Computed values

Q: What does r2SCAN+rVV10 give for Ge2P2Se6 in Pc, #7?
A: The layer height h from lowest to highest nucleus is 8.44 angstrom, the bulk layer spacing d is 7.70 angstrom and the shortest interlayer contact is 3.29 angstrom.

Task: estimate the r2SCAN+rVV10 result for I4KOTa in C2, #5.
Answer: layer height h from lowest to highest nucleus 3.97 angstrom, layer strain upon isolation from the bulk 0.0 %, bulk layer spacing d 6.99 angstrom and shortest interlayer contact 4.09 angstrom

Q: What does r2SCAN+rVV10 give for As2GeSe4 in R-3m, #166?
A: The layer height h from lowest to highest nucleus is 9.69 angstrom, the layer strain upon isolation from the bulk is -0.3 %, the bulk layer spacing d is 12.57 angstrom and the shortest interlayer contact is 3.64 angstrom.

Q: What does r2SCAN+rVV10 give for SeTeZr in P3m1, #156?
A: The layer height h from lowest to highest nucleus is 3.31 angstrom, the layer strain upon isolation from the bulk is 0.2 %, the bulk layer spacing d is 6.49 angstrom and the shortest interlayer contact is 3.88 angstrom.